Simulation summary

According to DFT (r2SCAN), yttrium ruthenium iridium phosphide (YRuIrP₂) (space group I4̄m2, no. 119) has a Vzz at the Y nucleus of -2.72 ×10²¹ V/m², an Y quadrupolar asymmetry parameter ηQ of 0.00 and a Ru quadrupolar asymmetry parameter ηQ of 0.00.
At the r²SCAN + SOC level, electrons in the conduction band of barium hydroxide iodide (space group Pnma, no. 62) shows a maximum power factor divided by relaxation time at room temperature of 6.0 ×10¹⁰ W/(m K² s), a maximum power factor divided by relaxation time at 600 K of 17 ×10¹⁰ W/(m K² s) and a maximum power factor divided by relaxation time at 900 K of 29 ×10¹⁰ W/(m K² s).
According to DFT (r2SCAN), AlHf4N2S (space group P-6m2) has a ⟨q_Bader⟩(Al) of -0.89 e, a ⟨q_Bader⟩(Hf) of 1.60 e, a ⟨q_Bader⟩(N) of -2.01 e and a ⟨q_Bader⟩(S) of -1.50 e.
According to DFT (r2SCAN), ScSbTe (space group P4/nmm, no. 129) (at the lattice parameters of ScSbSe) has a room-temperature resistivity of 15.0 uOhm cm.
At the DFT (r2SCAN) level, Y2Co3NiAs4 (space group P-4m2) shows a max. atomic-sphere spin moment ms of 1.33 μ_B.
According to DFT (r2SCAN), TiNi₂Ir intermetallic (space group P4/mmm, no. 123) has a N(EF) of 0.52 per eV per atom.
According to r²SCAN shifted to the HSE06 gap, thallium copper hafnium sulfide (TlCuHfS₃) (space group Cmcm, no. 63) has a refractive index n along [100] at λ = 589 nm of 3.19, a refractive index for 589 nm light polarised parallel to the b-axis of 3.06 and a refractive index n in the crystallographic c direction at λ = 589 nm of 3.41.
According to DFT (r2SCAN), silver bismuth iridium oxide (AgBi₂IrO₈) (space group Cmmm, no. 65) has an incompressibility of 132 GPa.
According to r²SCAN+U, zinc manganese oxide (Zn₂Mn₃O₈) (space group P6₃mc, no. 186) has an energy above the convex hull of 14 meV per atom and a density ρ of 5.31 g/cm³. Experimentally, Zn2Mn3O8 (ordered spinel) has a density of 5.06 g/cm³ (X-ray density).
At the DFT (r2SCAN) level, LiTaIr₂ intermetallic (space group Fm3̄m, no. 225) (spin-restricted) shows a cell volume per atom of 14.3 Å^3/atom.
According to hybrid DFT (HSE06), CaYON (space group P4/mmm, no. 123) has an ε_inf of 5.42, an optical index n of 2.33, a refractive index anisotropy (Δn) of 0.243, a reflectance R (hν < Eg) of 0.159 and an electronic polarizability αe of 8.12 Å³ per formula unit.
At the DFT (r2SCAN) level, the (11-22) surface of Ti6ON (space group P-31c) shows a surface energy σ of 2.17 J/m^2.
According to DFT (r2SCAN), O on N's site in BN (space group F-43m) has a charge-state transition level (+/-) referenced to the VBM of 4.83 eV.
According to hybrid DFT (HSE06), Ba₄Sn₃GeO₁₂ (space group P1, no. 1) has a directionally averaged hole effective mass (harmonic mean) of 3.773 m_0.
At the r²SCAN+rVV10 level, potassium indium bromide (KInBr₃) (space group P3̄, no. 147) shows an electron eff. mass (ab plane) of 1.3 m_0 and an effective mass of electrons along the crystallographic c axis of 0.56 m_0.
At the DFT (r2SCAN) level, Sc₂Ni₆Al intermetallic (space group P3̄m1, no. 164) shows an unscreened free-carrier plasma energy ħω_p of 3.70 eV, an unscreened plasma energy (minimum over polarisation directions) of 3.11 eV, a lowest plasmon energy of 11.76 eV, a plasmonic quality factor −ε1/ε2 at 633 nm of 0.30, a total solar absorptance of an opaque surface of 37 % and a visible light transmittance of a 10 nm film of 21 %.
According to hybrid DFT (HSE06), TiVW intermetallic (space group I4mm, no. 107) has a computed band gap of 0.00 eV.
According to r²SCAN+rVV10, potassium cadmium bromide (K₂CdBr₄) (space group P2₁, no. 4) has an average atomic basin volume of potassium from Bader analysis of 21.9 Å^3, an average atomic basin volume of cadmium from Bader analysis of 20.5 Å^3 and an average atomic basin volume of bromine from Bader analysis of 43.2 Å^3.
According to r²SCAN with HSE06 band edges, HfSi₂ on a Si(100) substrate, with Ag segregation (remark: this method failed its lab check) has a ΦBn of 0.17 eV and a ΦBp of 0.95 eV.
At the rev-vdW-DF2 level, VPd₂ intermetallic (space group Immm, no. 71) ((010) biaxial strain, ε = -1%) shows a N(E) within ~0.2 eV of EF of 0.806 states/eV per atom and a Fermi velocity averaged over the Fermi surface of 4.190 10⁵ m/s.
According to DFT (r2SCAN), the (010) surface plane of calcium vanadium oxide (CaV₄O₆) (space group Cmcm, no. 63) (terminated by 2 O over O) has a Δz of surface O (positive away from the slab center) of -0.23 angstrom.
According to r²SCAN+rVV10, cesium neodymium mercury selenide (CsNdHgSe₃) (space group Cmcm, no. 63) has a second-order elastic constant C44 of 9.8 GPa, a second-order elastic constant C55 of 19.5 GPa and a second-order elastic constant C66 of 16.6 GPa.
According to r²SCAN+D4, 1T'-tantalum(IV) telluride (space group C2/m, no. 12) has an interlayer slip barrier per unit area of 3.15 meV/Å² and an energy barrier for interlayer sliding at the more resistant gap if two exist of 3.15 meV/Å².
At the DFT (r2SCAN) level, La₃Au₂Zn intermetallic (space group P4/mmm, no. 123) shows a real permittivity ε′ at 633 nm of -6.3 and an imaginary part of the dielectric constant at a wavelength of 633 nm of 18.
According to DFT (r2SCAN), Ca₄Zn₂In intermetallic (space group R3̄m, no. 166) has an unscreened free-carrier plasma energy ħω_p of 3.22 eV, an unscreened plasma energy (minimum over polarisation directions) of 3.10 eV, a lowest plasmon energy of 10.63 eV, a plasmonic quality factor −ε1/ε2 at 633 nm of 0.97, a total solar absorptance of an opaque surface of 34 % and a visible light transmittance of a 10 nm film of 44 %.
At the PET-OMat-S+D3(BJ) (machine-learned potential) level, 2H-tin(IV) sulfide (space group P3̄m1, no. 164) shows a cell volume per atom of 22.6 Å^3/atom.
According to r²SCAN+rVV10, the LiZn(110)/CdSnP₂(110) interface (remark: this method failed a lab check: work of separation) has an interface separation energy of 1.85 J/m^2.
According to r²SCAN+rVV10, cesium dysprosium protactinium sulfide (Cs₃Dy₃PaS₈) (space group R3̄m, no. 166) has a total magnetic moment μ_tot excluding 4f electrons of 0.00 μB per formula unit.
At the PET-OMat-S (machine-learned potential) level, Cd₄SSe₃ (space group R3m, no. 160) (remark: without LO-TO splitting) shows a highest-frequency Γ mode without LO–TO splitting of 257 cm⁻¹.
According to r²SCAN + SOC, electrons in the conduction band of InPSe₃S (space group P1, no. 1) has a maximum power factor divided by relaxation time at room temperature of 4.3 ×10¹⁰ W/(m K² s), a maximum power factor divided by relaxation time at 600 K of 15 ×10¹⁰ W/(m K² s) and a maximum power factor divided by relaxation time at 900 K of 27 ×10¹⁰ W/(m K² s).
At the v2-sregTM level, the (010) surface plane of lanthanum aluminum germanide (La₃Al₄Ge₂) (space group C2/m, no. 12) (thickness t = 8.6 Å) shows a work function of 3.91 eV.
According to DFT (r2SCAN), yttrium magnesium aluminum sulfide (Y₃MgAlS₇) (space group P6₃, no. 173) has a u_rms of S along c at 298 K of 0.086 angstrom and a square root of the mean-square displacement (MSD) of S along an axis normal to c at 298 K of 0.088 angstrom.